Simulation summary

AcThO2N in No. 156 | DFT (r2SCAN) | cell volume 86.15 Å³ | number of formula units Z 1